With r²SCAN+rVV10, we obtain for NbB(010) [Cmcm]/RbLuS₂(0001) [R3̄m] a shortest distance across of 4.02 Å and an interface dipole of 2.35 eV. With DFT (r2SCAN), we obtain for β-molybdenum trioxide a percent change of axes for 1 percent of volume (a) of 0.29, a percent change of axes for 1 percent of volume (b) of 0.51 and a percent change of axes for 1 percent of volume (c) of 0.20. With DFT (r2SCAN), we obtain for Ca2Ir3AgSn4 (space group P-4m2) an electrons per atom (filled shells, Ir 5d) of 8.3, a band centre from the Fermi level (filled shells, Ir 5d) of -2.49 eV, an electrons per atom (filled shells, Ag 4d) of 9.8, a band centre from the Fermi level (filled shells, Ag 4d) of -5.57 eV, an electrons per atom (filled shells, Sn 5s) of 1.5 and a band centre from the Fermi level (filled shells, Sn 5s) of -7.99 eV. With DFT (r2SCAN), we obtain for BaYMn₄P₄ (space group P4/mmm, tetragonal) a net magnetic moment of 0.00 μB per atom. Calculations on Pt2CoGa (space group I4/mmm) with DFT (r2SCAN) yield a sizes of spin moments (with spin-orbit coupling, Pt) of 0.15 μB, a sizes of spin moments (with spin-orbit coupling, Co) of 2.02 μB and a net spin moment (with spin-orbit coupling) of 2.18 μB per formula unit. Calculations on Sr₄Sb₂Te (space group I4̄2d, tetragonal) with r²SCAN+rVV10 yield a shear modulus of 23 GPa and a Young's modulus of 57 GPa. Calculations on C replacing Bi (C_Bi) in Ba₂CaBi₂ (space group Cmc2₁, orthorhombic) (under growth conditions most conducive to the defect, on the 4a site at (0, 0.18, 0.74)) with r²SCAN+rVV10 with HSE06 band edges yield a formation energy with Fermi level in mid gap of 3.27 eV. With DFT (r2SCAN), we obtain for CuMgF₅ (space group C2/c, monoclinic) a hole mass (at 9° from a) of 7.4 m_e and a hole mass (along b) of 8.2 m_e.